Computed values

According to DFT (r2SCAN), Fe1 Te2 Zr6 (space group #189) has a ρ_calc of 7.41 g/cc, a signed distance to the hull of all other phases (positive above) of -4 meV atom⁻¹, a cohesive energy (E_coh) of 5.36 eV per atom and a DOS at the Fermi level of 0.68 per eV per atom.